[a fit to the RPA's screening (on r²SCAN's bands)] ClGaS (P2₁3): inverse screening length μ = 1.22 Å⁻¹
[a fit to the RPA's screening (on r²SCAN's bands)] CdO₄Sc₂ (Pnma): inverse screening length μ = 1.41 Å⁻¹
[a fit to the RPA's screening (on r²SCAN's bands)] Al₅As₃Se₃ (Pmm2): inverse screening length μ = 1.17 Å⁻¹
[a fit to the RPA's screening (on r²SCAN's bands)] Mg4CdTe5 (P3m1): inverse screening length μ = 1.09 Å⁻¹
[a fit to the RPA's screening (on r²SCAN's bands)] Ga₄GeSb₂Se (I-42m): inverse screening length μ = 1.16 Å⁻¹
[a fit to the RPA's screening (on r²SCAN's bands)] F₇SnY (P2₁): inverse screening length μ = 1.41 Å⁻¹
[a fit to the RPA's screening (on r²SCAN's bands)] Ge₂Na₂Se₅ (Pna2₁): inverse screening length μ = 1.14 Å⁻¹
[a fit to the RPA's screening (on r²SCAN's bands)] O₃PbS (Pnma): inverse screening length μ = 1.33 Å⁻¹
[a fit to the RPA's screening (on r²SCAN's bands)] Al₂Cu₂SeTe₃ (C2): inverse screening length μ = 1.19 Å⁻¹